Calculated properties

triclinic CaCO3 in No. 2
functional: DFT (r2SCAN)
ρ: 2.77 g/cm3
energy above the lowest-energy combination of other phases: 7 meV atom⁻¹
cohesive energy: 6.07 eV atom⁻¹
measured: CaCO3 (R-3c): cohesive energy 2849.3 kJ/mol (298 K, standard enthalpy of atomisation); CaCO3 (calcite, R-3c): density 2.7 g/cm³

monoclinic AgMn(SeO4)2 in No. 12
functional: DFT (r2SCAN)
ρ: 4.62 g/cm3

zirconium-boron metallic glass (80 at.% Zr and 20 at.% B)
functional: DFT (r2SCAN)
remark: a learned potential made the glass
mass density: 6.299 g/cm3
mean number of nearest neighbours: 11.723
bond length averaged over all bonds: 3.024 Å
ΔE_form: -0.091 eV atom⁻¹

fluorite-type MgF2
functional: DFT (r2SCAN)
ρ: 3.510 g/cm3
nearest-neighbor distance averaged over all atoms: 2.123 Å
a: 4.904 Å
shortest distance between magnesium and a neighbouring atom: 2.123 Å
measured: MgF2 (P42/mnm): density 3.17 g/cm³ (ceramic, hot-pressed)

trigonal Ti2Fe3Co4Si3 in No. 164
functional: DFT (r2SCAN)
ρ: 7.14 g/cm3
energy above the lowest-energy combination of other phases: 35 meV atom⁻¹
cohesive energy: 5.20 eV atom⁻¹
D(EF): 0.27 per eV per atom

orthorhombic Ca2ZnO3 in No. 36
functional: DFT (r2SCAN)
ρ: 3.65 g/cm3
energy above the lowest-energy combination of other phases: 99 meV atom⁻¹
cohesive energy: 4.94 eV atom⁻¹

cubic Y3ScO in No. 221
functional: DFT (r2SCAN)
ρ: 4.695 g/cm3
nearest-neighbor distance averaged over all atoms: 2.640 Å
a: 4.875 Å
avg. NN distance at the Sc site (12 neighbors): 3.447 Å

AgMg5 in I4/mcm
functional: DFT (r2SCAN)
ρ: 2.828 g/cm3
nearest-neighbor distance averaged over all atoms: 2.860 Å
a: 6.864 Å
c: 11.43 Å
average distance from the Mg site to the atoms in its nearest-neighbour shell: 3.074 Å